Pt-Cu compound PtCu$_3$ in P$\bar{6}$m2, #187
functional: PET-OMat-S (machine-learned potential)
volume of the conventional unit cell: 52.19 Å³
number of atoms in the cell: 4

PtHg in P4/mmm
functional: GGA-PBE
conventional cell volume: 36.28 Å³
number of atoms in the cell: 2